formula & space group & theory & result \\
\hline
monoclinic CuNiSe$_{4}$ & P2$_{1}$/c & r2SCAN with spin–orbit coupling & Ni orbital moment for magnetization along the b axis 0.061 μB \\
orthorhombic VZn$_{2}$ & Cmcm & r2SCAN with spin–orbit coupling & V orbital magnetic moment (spin quantization axis along c) -0.023 μB \\
tetragonal WCo$_{2}$Ni & I4/mmm & r2SCAN with spin–orbit coupling & Co orbital magnetic moment (spin quantization axis along c) 0.081 μB; orbital moment of Co for a-axis magnetisation 0.075 μB \\
orthorhombic YCoAg & Cmcm & r2SCAN with spin–orbit coupling & Co orbital magnetic moment (spin quantization axis along c) 0.061 μB \\
monoclinic LiTi$_{2}$Cl$_{6}$ & C2/m & r2SCAN with spin–orbit coupling & Ti orbital moment for magnetization along the b axis -0.017 μB; orbital magnetic moment of titanium with spins along [−0.32 0 1] -0.022 μB \\
tetragonal ScCo$_{2}$NiB & P4/mmm & r2SCAN with spin–orbit coupling & orbital moment of Co for a-axis magnetisation 0.042 μB \\
orthorhombic potassium strontium hexanitrocuprate(II) & Fmmm & r2SCAN with spin–orbit coupling & orbital moment of Cu for a-axis magnetisation 0.018 μB; Cu orbital moment for magnetization along the b axis 0.023 μB \\
cubic Rh$_{2}$PdSn & Fm$\bar{3}$m & r2SCAN with spin–orbit coupling & orbital moment of Rh for a-axis magnetisation 0.029 μB; orbital moment of Pd for a-axis magnetisation 0.017 μB \\
Zr4Co & I4/m & r2SCAN with spin–orbit coupling & Co orbital magnetic moment (spin quantization axis along c) 0.054 μB; orbital moment of Co for a-axis magnetisation 0.053 μB \\
tetragonal V$_{2}$Rh$_{3}$In & P4/mmm & r2SCAN with spin–orbit coupling & V orbital magnetic moment (spin quantization axis along c) 0.006 μB \\
CrMnAs & F-43m & r2SCAN with spin–orbit coupling & orbital moment of Cr for a-axis magnetisation -0.013 μB; orbital moment of Mn for a-axis magnetisation 0.010 μB \\
rhombohedral Fe$_{3}$Te$_{4}$ & R$\bar{3}$ & r2SCAN with spin–orbit coupling & orbital moment of Fe for a-axis magnetisation 0.092 μB \\
orthorhombic Y$_{2}$CoNi$_{2}$ & Immm & r2SCAN with spin–orbit coupling & orbital moment of Y for a-axis magnetisation -0.003 μB; orbital moment of Co for a-axis magnetisation 0.081 μB; orbital moment of Ni for a-axis magnetisation 0.022 μB; Y orbital magnetic moment (spin quantization axis along c) -0.002 μB; Co orbital magnetic moment (spin quantization axis along c) 0.074 μB; Ni orbital magnetic moment (spin quantization axis along c) 0.031 μB \\
cubic ZrMn$_{3}$Rh$_{4}$ & Im$\bar{3}$m & r2SCAN with spin–orbit coupling & orbital moment of Zr for a-axis magnetisation -0.005 μB; orbital moment of Mn for a-axis magnetisation 0.010 μB; orbital moment of Rh for a-axis magnetisation 0.017 μB \\
tetragonal VNi$_{4}$Pt$_{4}$ & I4/mmm & r2SCAN with spin–orbit coupling & V orbital magnetic moment (spin quantization axis along c) 0.001 μB; μ$_{orb}$ of V (spins ∥ [110]) -0.004 μB \\
rhombohedral LaCo$_{2}$Ni & R3m & r2SCAN with spin–orbit coupling & Ni orbital magnetic moment (spin quantization axis along c) 0.039 μB; orbital moment of Ni for a-axis magnetisation 0.041 μB \\
rhombohedral ScHf$_{3}$Fe$_{8}$ & R3m & r2SCAN with spin–orbit coupling & Sc orbital magnetic moment (spin quantization axis along c) -0.005 μB; orbital moment of Sc for a-axis magnetisation -0.003 μB \\
cubic NbCrMnAl & F$\bar{4}$3m & r2SCAN with spin–orbit coupling & orbital moment of Nb for a-axis magnetisation -0.016 μB; orbital moment of Cr for a-axis magnetisation -0.012 μB; orbital moment of Mn for a-axis magnetisation 0.008 μB; orbital moment of Al for a-axis magnetisation 0.003 μB \\
tetragonal HfFe$_{4}$B$_{2}$ & P4$_{2}$/mnm & r2SCAN with spin–orbit coupling & Fe orbital magnetic moment (spin quantization axis along c) 0.054 μB; orbital moment of Fe for a-axis magnetisation 0.049 μB \\
η-Mo$_{3}$Co$_{3}$C & - & r2SCAN with spin–orbit coupling & orbital moment of Mo for a-axis magnetisation -0.007 μB \\
cubic ScZrFeCu & F$\bar{4}$3m & r2SCAN with spin–orbit coupling & orbital moment of Sc for a-axis magnetisation -0.003 μB; orbital moment of Zr for a-axis magnetisation -0.007 μB; orbital moment of Fe for a-axis magnetisation 0.032 μB \\
tetragonal Sc$_{2}$FePtC & P4/mmm & r2SCAN with spin–orbit coupling & Pt orbital magnetic moment (spin quantization axis along c) 0.040 μB \\
cubic NbFe$_{4}$In & F$\bar{4}$3m & r2SCAN with spin–orbit coupling & orbital moment of Nb for a-axis magnetisation -0.027 μB; orbital moment of Fe for a-axis magnetisation 0.048 μB; orbital moment of In for a-axis magnetisation 0.002 μB \\
orthorhombic MnCoSi & Pnma & r2SCAN with spin–orbit coupling & Co orbital magnetic moment (spin quantization axis along c) 0.033 μB \\
monoclinic Bi$_{12}$MnO$_{20}$ & C2 & r2SCAN with spin–orbit coupling & Mn orbital moment for magnetization along the b axis -0.032 μB \\
tetragonal Mn$_{3}$FePd$_{12}$ & P4/mmm & r2SCAN with spin–orbit coupling & Fe orbital magnetic moment (spin quantization axis along c) 0.050 μB \\
Mn2NiPd6 & Fmmm & r2SCAN with spin–orbit coupling & orbital moment of Ni for a-axis magnetisation 0.055 μB; Ni orbital moment for magnetization along the b axis 0.054 μB \\
tetragonal FeNi$_{6}$Pd & P4/mmm & r2SCAN with spin–orbit coupling & Pd orbital magnetic moment (spin quantization axis along c) 0.031 μB; orbital moment of Pd for a-axis magnetisation 0.022 μB \\